## rhombohedral Li2BeF4 (space group R-3)
DFT (r2SCAN) results
hole effective mass mh* in the (001) plane: 41 m_0
hole effective mass along c: 6.4 m_0

## triclinic KMn2PdBr8 (space group P-1)
r²SCAN+U+rVV10 results
hole effective mass along a direction 22° from [111]: 7.5 m_0
hole effective mass along a direction 15° from [11−1]: 8.9 m_0
hole effective mass along a direction 19° from [1−11]: 12 m_0

## Na3Am2(BO3)3 (space group Amm2)
DFT (r2SCAN) results
hole effective mass along b: 4.2 m_0
hole effective mass along c: 8.6 m_0
hole effective mass along a: 34 m_0

## monoclinic C8H14O6 (space group P2_1)
r²SCAN+rVV10 results
hole effective mass along a: 5.2 m_0
hole effective mass along b: 6.6 m_0

## monoclinic Li3PmTb2Se6 (space group C2/m)
DFT (r2SCAN) results
hole effective mass mh* normal to the (001) plane: 0.34 m_0
hole effective mass along b: 1.9 m_0
hole effective mass along a: 1.9 m_0

## triclinic C6H34B20N2O2 (space group P-1)
r²SCAN+rVV10 results
hole effective mass at 9° from the a axis: 10 m_0
mh* (11° from b*): 21 m_0

## hexagonal FrNpTe2 (space group P6_3/mmc)
r²SCAN+rVV10 results
hole effective mass mh* in the (001) plane: 0.65 m_0
hole effective mass along c: 1.2 m_0

## orthorhombic Rb4NpPu3O12 (space group Immm)
DFT (r2SCAN) results
hole effective mass along a: 1.8 m_0
hole effective mass along b: 5.8 m_0
hole effective mass along c: 26 m_0

## tetragonal MgFeVO4 (space group P4_1)
r²SCAN+U results
hole effective mass mh* in the (001) plane: 3.3 m_0
hole effective mass along c: 10 m_0

## TlCu2PdCl8 (space group P-1)
r²SCAN+rVV10 results
hole effective mass along a direction 22° from [11−1]: 1.3 m_0
hole effective mass along a direction 15° from [111]: 2.2 m_0
hole effective mass along a direction 18° from [1−10]: 16 m_0

## monoclinic CsBaCuBr4 (space group P2_1/m)
r²SCAN+rVV10 results
hole effective mass along b: 1.9 m_0
[10−1] hole mass: 20 m_0
hole eff. mass (24° from bc-plane normal): 33 m_0

## tetragonal Rb4Mg3F10 (space group I4/mmm)
DFT (r2SCAN) results
hole effective mass mh* in the (001) plane: 9.2 m_0